## LuCoSi in Pnma
r2SCAN meta-GGA results
unit-cell volume (Z = 4): 188.4 Å³
volume per atom: 15.70 Å³

## SnGeSe2 in Cmc21
DFT-LDA results
unit-cell volume: 397.2 Å³
number of formula units Z: 4

## MgBe4S2Se3 in R3m
DFT (PBEsol) results
cell volume (hexagonal axes, 30 atoms): 521.2 Å³

## BaZnGa2Al in I-4m2
DFT-LDA results
volume of the unit cell (10 atoms): 209.0 Å³
volume per atom: 20.90 Å³